HfO2 (hafnium dioxide) (space group No. 29), defect pair of yttrium substituting for hafnium and tantalum substituting for hafnium by PBE0 -> transition level above valence band (+1/0) 0.82 eV, transition level above valence band (0/-1) 5.20 eV
rhombohedral samarium oxide fluoride, oxygen on the fluorine site by DFT-HSE06 (remark: 4f levels left out) -> transition level above valence band (0/-1) 1.05 eV, transition level below conduction band (0/-1) 5.19 eV
Cd2ZnO3 (space group No. 44), indium substituting for cadmium by DD-RSH-CAM (remark: further charges may be stable) -> transition level above valence band (+1/0) 1.77 eV, transition level below conduction band (+1/0) 0.01 eV
Sr2MgTeO6 (space group No. 12), magnesium monovacancy by r²SCAN with HSE06 band edges -> transition level above valence band (-1/-2) 1.30 eV, transition level below conduction band (-1/-2) 3.28 eV
CsPrS2 (space group No. 166), praseodymium monovacancy by r²SCAN+rVV10 with HSE06 band edges (remark: further charges may be stable; 4f levels left out) -> transition level above valence band (+3/+1) 0.66 eV, transition level below conduction band (+3/+1) 2.35 eV, transition level above valence band (+1/-2) 1.30 eV, transition level below conduction band (+1/-2) 1.71 eV, transition level above valence band (-2/-3) 1.49 eV, transition level below conduction band (-2/-3) 1.52 eV
Sr3Ta6Si4O26 (space group No. 189), oxygen monovacancy, 3f position, fractional coordinates 0.78, 0, 0 by DD-RSH-CAM (remark: further charges may be stable) -> transition level above valence band (+2/+1) 5.52 eV, transition level below conduction band (+2/+1) 0.85 eV, transition level above valence band (+1/0) 5.88 eV, transition level below conduction band (+1/0) 0.49 eV
Cu2HgSiSe3S (space group No. 8), nitrogen substituting for sulfur by r²SCAN with HSE06 band edges -> transition level above valence band (0/-1) 0.05 eV, transition level below conduction band (0/-1) 1.03 eV
alpha-quartz GeO2 (space group P3121), N on O's site next to N on O's site by PBE0 (remark: the host may rearrange around N_O–N_O(+2)) -> transition level above valence band (+2/+1) 2.06 eV
I-copper tungsten sulfide, native sulfur interstitial by DFT-HSE06 -> transition level above valence band (+1/0) 0.23 eV, transition level below conduction band (+1/0) 2.10 eV
Ba3(AsO4)2 (barium orthoarsenate) (space group No. 166), oxygen monovacancy, site multiplicity 18, Wyckoff letter h, frac. coords 0.16 0.84 0.57 by DD-RSH-CAM (remark: further charges may be stable) -> transition level above valence band (+2/0) 4.01 eV, transition level below conduction band (+2/0) 4.30 eV
a-O66.67Sn33.33, interstitial hydrogen atom, site average by DFT-HSE06 (remark: this method failed its lab check; a learned potential made the glass; only 1 of 6 sites gave a value) -> transition level above valence band (+1/-1) 2.93 eV, transition level below conduction band (+1/-1) -0.55 eV
Ag2O3 (disilver trioxide) (space group No. 43), oxygen monovacancy, Wyckoff site 16b, x = 0.02, y = 0.33, z = 0.12 by DFT-HSE06 -> transition level above valence band (+2/+1) 0.72 eV, transition level below conduction band (+2/+1) 1.03 eV